Simulation summary

r²SCAN predicts that Sc₄GeSe₃ [I4/mmm, No. 139] has a redness minus yellowness (a* − b*) of -1.7.